DFT results

According to r2SCAN meta-GGA, intermetallic CaPd6Sn in P63/mmc, No. 194 has a total spin moment per formula unit of 0.00 μB. At the DFT (PBEsol) level, Be3Ga2Si6O18 in P6/mcc, No. 192 shows a total spin moment per formula unit of 0.00 μB. According to r2SCAN meta-GGA, intermetallic Co2Sn5 in C2/c, No. 15 has a total spin moment per formula unit of 0.00 μB. According to r2SCAN meta-GGA, MnCo4Ga in P3m1 has a total spin moment per formula unit of 10.00 μB. At the r2SCAN meta-GGA level, SrTi3Au5 in Imma shows a total spin moment per formula unit of 0.00 μB. At the r2SCAN meta-GGA level, intermetallic Pb3Bi in P-6m2, No. 187 shows a total spin moment per formula unit of 0.00 μB. At the r2SCAN meta-GGA level, the rubidium magnesium mercury fluoride Rb2MgHgF6 in P4/mmm, No. 123 shows a total spin moment per formula unit of 0.00 μB. According to BLYP, Mn2SbN in P-6m2, No. 187 (remark: not the ground state) has a total spin moment per formula unit of 5.99 μB. According to r2SCAN meta-GGA, intermetallic Re3MnIr4 in Pmm2, No. 25 has a total spin moment per formula unit of 0.00 μB. According to r2SCAN+rVV10, YAu4P2F in P1, No. 1 has a total spin moment per formula unit of 0.00 μB. According to DFT-LDA, the hafnium manganese iron germanide HfMn3Fe3Ge6 in P2, No. 3 (remark: another spin order may be lower) has a total spin moment per formula unit of 8.69 μB. According to PBE+U, the potassium magnesium iron fluoride K2MgFeF6 in Cmmm, No. 65 (remark: another spin order may be lower) has a total spin moment per formula unit of 4.0 μB. At the HSE06 hybrid DFT level, the gadolinium tungsten molybdenum oxide Gd2W2MoO12 in P212121, No. 19 (remark: the magnetic order is undecided) shows a total spin moment per formula unit of 0.00 μB. According to r2SCAN meta-GGA, the tantalum niobium oxide Ta12NbO33 in C2, No. 5 has a total spin moment per formula unit of 0.99 μB. According to HSE06 hybrid DFT, thallium tin triiodide in Cmcm, No. 63 has a total spin moment per formula unit of 0.00 μB. At the r2SCAN+rVV10 level, MnGeS3 in C222 shows a total spin moment per formula unit of 0.00 μB. At the DFT-LDA level, intermetallic MgEu in Pm-3m, No. 221 (remark: other calculations of this phase find no net moment) shows a total spin moment per formula unit of 7.25 μB. According to r2SCAN meta-GGA, intermetallic MgNiIr in Imma, No. 74 has a total spin moment per formula unit of 0.1 μB. According to r2SCAN0, ilmenite-type manganese(II) titanate (remark: in its own antiferromagnetic order) has a total spin moment per formula unit of 0.00 μB. At the r2SCAN+rVV10 level, the thallium bismuth telluride Tl3BiTe3 in R3c, No. 161 shows a total spin moment per formula unit of 0.00 μB. At the r2SCAN meta-GGA level, the europium hafnium nitride Eu4Hf13N21 in C2/m, No. 12 (remark: the magnetic order is undecided) shows a total spin moment per formula unit of 0.61 μB. According to DFT (PBEsol), intermetallic CaCoNiBi2 in I-4m2, No. 119 (remark: another spin order may be lower) has a total spin moment per formula unit of 0.95 μB. At the r2SCAN meta-GGA level, the sodium copper manganese sulfide NaCuMnS2 in P21/m, No. 11 shows a total spin moment per formula unit of 0.00 μB. According to r2SCAN+rVV10, orthorhombic perovskite YGaO3 has a total spin moment per formula unit of 0.00 μB.